First-principles data

ZrTaSe4 (#10)
functional: r²SCAN+rVV10
ε_2^inter(3 eV): 3.7
ε_2^inter(5 eV): 9.9

Ta2O5 (#55)
functional: r2SCAN
E_hull: 114 meV atom⁻¹
crystal binding energy relative to isolated atoms: 7.28 eV/atom
density: 6.06 g/cc
formation enthalpy with spin-orbit coupling: -2.972 eV/atom
experimental value: Ta2O5 (phase not stated): density = 8.2 g/cm³ (printed as specific gravity); Ta2O5 (rhombic): cohesive energy = 7.1745 eV per atom (0 K); Ta2O5 (β, orthorhombic): formation enthalpy = -2045.3 kJ/mol

PuTcB2 (#62)
functional: r2SCAN
modulus of rigidity: 103 GPa
E-modulus: 262 GPa
lateral contraction ratio ν: 0.27
density: 11.9 g/cc
bulk modulus: 187 GPa
A^U: 0.12

C18H32CdN6O8 (#5)
functional: r²SCAN+rVV10
E_hull: 110 meV atom⁻¹
crystal binding energy relative to isolated atoms: 4.52 eV/atom
density: 1.59 g/cc

Ru7IrO16 (#71), neutral O vacancy, site 8l at 0 0.19 0.37, O-rich
functional: r2SCAN
E_f (unrelaxed): 4.14 eV
change in net magnetic moment: -0.1 Bohr magnetons

Co2Ni3 (#139)
functional: PBEsol
E_form: -0.01 eV/atom

NbRu(111) [P4/mmm] contact to Pr2O2S(01-11) [P-3m1]
functional: r²SCAN+rVV10 with HSE06 band edges
remark: this method failed a lab check: a barrier's change between two metals on one substrate; 4f levels left out
electron Schottky barrier: 1.02 eV
hole Schottky barrier: 2.85 eV

TlZnPO4 (#4)
functional: r2SCAN
m_e* (11° from [100]): 0.66 m0
electron m* (∥ b): 0.76 m0
m_e* (11° from c*): 0.85 m0

FeCu2Al7 (#128)
functional: r2SCAN
N(E_F): 0.24 per eV per atom

Ge3Sb4O12 (#220), CB electrons
functional: HSE06 with spin–orbit coupling
absolute Seebeck coefficient S(T = 300 K) at doping level N = 1e+18 cm⁻³: -682 μV/K
absolute Seebeck coefficient S(T = 300 K) at doping level N = 1e+19 cm⁻³: -484 μV/K
absolute Seebeck coefficient S(T = 300 K) at doping level N = 1e+20 cm⁻³: -290 μV/K
absolute Seebeck coefficient S(T = 300 K) at doping level N = 1e+21 cm⁻³: -107 μV/K

Y2Au3Al5 (#72)
functional: phonons alone in r²SCAN, at 300 K
electron MFP at 300 K from r²SCAN: 8.1 nm

ScMoMn4 (#216)
functional: r²SCAN with spin–orbit coupling
magnetocrystalline anisotropy coefficient: 0.77 MJ/m³
magnetic anisotropy energy (MAE): 0.11 meV per magnetic atom

YFe6Sn6 (#71)
functional: r2SCAN
bandgap calculated with spin–orbit coupling (SOC): 0.00 eV

2H-NbS2 (#194), double counting: fixed, bands: r2scan, kelvin: 600
functional: r²SCAN+DMFT at 600 K with a fixed double counting
relative DMFT spectral weight of the magnetic ions at the poorer gap edge (taken as 0 for no gap or a gap set by a wide band): 0.00 %

ordered In1.75Ga0.25O3 (#15), Cl at the O position, site 8f at 0.13 0.37 0.04, in the growth that favours it most
functional: r²SCAN with HSE06 band edges
remark: further charges may be stable
defect formation energy ΔH_D,q (q = +1, E_F = E_V): -1.10 eV
defect formation energy ΔH_D,q (q = 0, E_F = E_V): 1.54 eV

Ba3LaAu2Ga6 (P6/mmm)
functional: r2SCAN
smallest gallium–gallium separation d_min: 2.48 angstrom
minimum Au–Ga interatomic distance: 2.69 angstrom
minimum La–Ga interatomic distance: 3.43 angstrom
minimum Ba–Au interatomic distance: 3.51 angstrom

MgY3N (#47)
functional: WC
density of states within about 0.2 eV of the Fermi energy: 0.809 states/eV per atom

IrSi(011) [Pnma] contact to InPO4(010) [Cmcm]
functional: r²SCAN+rVV10 with HSE06 band edges
remark: this method failed a lab check: a barrier's change between two metals on one substrate
electron Schottky barrier: 1.92 eV
hole Schottky barrier: 2.61 eV

TiBiSb (#46)
functional: r2SCAN
volume: 22.9 Å³ per atom

DyNiAl (#189)
functional: r2SCAN
density: 7.71 g/cc
signed distance to the hull of all other phases (positive above): 8 meV atom⁻¹
total DOS at the Fermi energy: 0.77 per eV per atom

Rb2U(PO4)2 (#147)
functional: r²SCAN+U
volume: 18.5 Å³ per atom

CaHBr(001) [P4/nmm] on top of CuInS2(110) [I-42d]
functional: r²SCAN+rVV10
separation work: 0.254 J m-2
shortest nearest-neighbour distance across the interface: 3.17 angstrom
interface dipole Δ: -0.412 eV

Ge2Te3 (#2), carriers: electrons
functional: HSE06
min[E_CB2(k) − E_CB1(k)] for k near the CBM (HSE06, up to 5 eV): 0.47 eV

MgHg3Se2Te2 (#35), on the lattice of MgCd3Se2Te2
functional: HSE06
remark: doubtful
optical extinction coefficient at a wavelength of 589 nm: 0.410